According to r2SCAN+rVV10, Br8 Li1 Na3 Tl4 [No. 166] has a principal component of the electric field gradient at the sodium site of 0.181 ×10²¹ V/m², a η_Q(Na) of 0.39, an abs(C_Q) for Na of 0.456 MHz, a highest ν_NQR(Na) of 0.234 MHz, a principal component of the electric field gradient at the lithium site of 0.011 ×10²¹ V/m² and a η_Q(Li) of 0.00.

According to r2SCAN+rVV10, from the optical spectrum, Ti2NbBi [P42/mmc] has an intraband plasma frequency of 3.05 eV.

According to PBEsol+DMFT, NbRhBi [F-43m] has a largest lasting magnetic moment of any d shell in the paramagnetic regime of 0.475 Bohr magnetons, a maximum equal-time d-shell moment of 1.827 Bohr magnetons and a quasi-particle mass in units of the bare band mass of 1.261.

At the r2SCAN meta-GGA level, the (110) surface plane of Co1 Mg1 Ni1 [No. 74] shows a surface energy of 1.86 J/m².

At the r2SCAN meta-GGA level, a silicon–oxygen defect pair (Si_C–O_i) in 4H-carborundum [No. 186] (remark: the host may rearrange around Si_C–O_i(+4); Si_C–O_i(+4) may not be converged) shows an E(2+/4+) - E_VBM of -0.10 eV.

At the r2SCAN meta-GGA level, PtAu2Ga6 [Immm] shows a mean atomic volume of 18.4 A^3/atom.

At the r2SCAN meta-GGA level, P2 Sc1 Ta1 [No. 160] shows a dip position in the reflection spectrum of 450 nm and a dip reflectivity R_dip of 40 %.

According to r2SCAN+U, Cu1 O6 Ru2 [No. 5] has an average Cu Bader charge of 1.31 e, an average Ru Bader charge of 2.11 e and an average O Bader charge of -0.92 e.

At the r2SCAN meta-GGA level, B1 C2 Y2 [No. 139] shows a B_0 of 122 GPa.

According to r2SCAN meta-GGA, titanite-type CaSi2O5 [C2/c] has a phonon cut-off frequency ν_max of 1073 1/cm, a highest long-wavelength LO phonon frequency ω_LO of 1052 1/cm, a centroid of the phonon DOS of 503 1/cm, a Debye temp. (from avg. phonon frequency) of 965 K, a width of the widest forbidden frequency range between phonon bands of 0 1/cm and a zero-point vibrational energy of 93.6 meV/atom.

At the r2SCAN meta-GGA level, Ni14 Pd1 Pt1 [No. 38] shows a ρλ figure of merit along the worst transport axis of 10.9 ×10⁻¹⁶ Ω m² and a spin polarization of the current of 41 %.

At the r2SCAN meta-GGA level, K2H2SSe [Pm] shows a calculated band gap of 3.54 eV.

At the r2SCAN meta-GGA level, In4 Mg1 Rh5 [No. 123] shows a B_0 of 161 GPa.

At the r2SCAN meta-GGA level, the (131) surface of Ti2Co7 [Fmmm] shows a surface energy of 2.43 J/m².

At the r2SCAN meta-GGA level, Ni1 Sc1 Zn1 [No. 63] shows a B_0 of 115 GPa.

At the r2SCAN meta-GGA level, Ba1 Bi1 I1 O6 [No. 149] shows an average Bader volume of Ba of 27.0 Å3, an average Bader volume of Bi of 19.7 Å3, an average Bader volume of I of 8.6 Å3 and an average Bader volume of O of 16.8 Å3.

According to r2SCAN meta-GGA, Au2 Rh1 Zn3 Zr3 [No. 189] has an average Zr Bader charge of 1.56 e, an average Rh Bader charge of -1.10 e, an average Au Bader charge of -1.62 e and an average Zn Bader charge of -0.12 e.

According to HSE06 with spin–orbit coupling, electrons in Ca3 Se1 Te2 [No. 71] has a Seebeck coefficient at 900 K and a carrier concentration of 1e+18 cm⁻³ of -624 μV K⁻¹, a Seebeck coefficient at 900 K and a carrier concentration of 1e+19 cm⁻³ of -426 μV K⁻¹, a Seebeck coefficient at 900 K and a carrier concentration of 1e+20 cm⁻³ of -233 μV K⁻¹ and a Seebeck coefficient at 900 K and a carrier concentration of 1e+21 cm⁻³ of -80 μV K⁻¹.

According to PBEsol+DMFT, C1 Mn1 Y2 Zn1 [No. 123] has a largest lasting magnetic moment of any d shell in the paramagnetic regime of 1.487 Bohr magnetons, a maximum equal-time d-shell moment of 2.359 Bohr magnetons and a quasi-particle mass in units of the bare band mass of 2.323.

According to r2SCAN+U, Co1 Na2 O6 Te1 [No. 9] has an average Na Bader charge of 0.89 e, an average Co Bader charge of 1.67 e, an average Te Bader charge of 3.39 e and an average O Bader charge of -1.14 e.

According to HSE06 hybrid DFT, the (010) surface plane of O3 V1 Zn1 [No. 63] (top layer O, then ZnV, from the bulk band edges) has a surface electron affinity of 3.94 eV.

According to r2SCAN meta-GGA, B1 Pd1 Sc1 [No. 47] has a B_0 of 155 GPa.

At the PET-OMat-S (machine-learned potential) level, Nb2TiCN2 [I4/mmm] shows a G_VRH of 145.4 GPa, a modulus of elasticity (Hill average) of 367.1 GPa, a C11 of 500.0 GPa, a C12 of 240.1 GPa, a C13 of 107.2 GPa and a C33 of 440.2 GPa.

At the DFT (PBEsol) level, Fe4Sb5O13 [P-1] (remark: not the ground state) shows a total magnetic moment per atom of 0.86 μB/atom.